Computed values

r2SCAN+rVV10 run on triclinic SbAt3Cl8 (P-1) finished: distance to the convex hull = 5 meV/atom, crystal density = 4.48 g/cm³, formation energy per atom including spin-orbit coupling = -0.669 eV per atom
r2SCAN+U run on monoclinic NH4VP2O7 (P21/c) finished: distance to the convex hull = 0.0 meV/atom, crystal density = 2.68 g/cm³
DFT (r2SCAN) run on SrCe(PO4)2 (C2/m) finished: distance to the convex hull = 54 meV/atom, cohesion energy = 5.95 eV per atom, crystal density = 3.96 g/cm³
r2SCAN+U+rVV10 run on RbMnSnBr5 (C2/c) finished: distance to the convex hull = 77 meV/atom, crystal density = 3.80 g/cm³, formation energy per atom including spin-orbit coupling = -1.228 eV per atom
r2SCAN+rVV10 run on tetragonal Tl2HgSnSe4 (I-42m) finished: distance to the convex hull = 0.0 meV/atom, cohesion energy = 2.90 eV per atom, crystal density = 7.76 g/cm³, formation energy per atom including spin-orbit coupling = -0.402 eV per atom [experiment: density 7.7871 g/cm³ (tetragonal, X-ray density)]
DFT (r2SCAN) run on cubic K2PrIO6 (Fm-3m) (remark: 4f levels left out) finished: distance to the convex hull = 0.0 meV/atom, crystal density = 4.85 g/cm³, formation energy per atom including spin-orbit coupling = -1.808 eV per atom
r2SCAN+U run on rhombohedral BiNiSc2O6 (R3) finished: distance to the convex hull = 114 meV/atom, crystal density = 6.18 g/cm³, formation energy per atom including spin-orbit coupling = -2.419 eV per atom
r2SCAN+U+rVV10 run on monoclinic NaMnInCl4 (P21/m) finished: distance to the convex hull = 86 meV/atom, crystal density = 2.96 g/cm³
DFT (r2SCAN) run on Bi6TiV2O16 (C2) finished: distance to the convex hull = 0.0 meV/atom, cohesion energy = 4.89 eV per atom, crystal density = 7.58 g/cm³, formation energy per atom including spin-orbit coupling = -1.849 eV per atom
r2SCAN+rVV10 run on C10H5F3N4S (P-1) finished: distance to the convex hull = 296 meV/atom, cohesion energy = 5.18 eV per atom, crystal density = 1.83 g/cm³